Formula & Space group & Functional & Result \\
\hline
Nb$_{2}$MoB$_{4}$ & Immm & r2SCAN & volume of the conventional unit cell (Z = 2) 142.8 Å³; volume per atom 10.20 Å³ \\
Ti$_{2}$VPt & Ama2 & r2SCAN+rVV10 & volume of the conventional unit cell (16 atoms) 238.6 Å³ \\
Cd$_{2}$Al$_{3}$GaS$_{8}$ & C2 & r2SCAN & volume of the conventional unit cell (28 atoms) 635.8 Å³ \\
WZ InAs & - & LDA & volume of the conventional unit cell 109.9 Å³; number of atoms in the cell 4 \\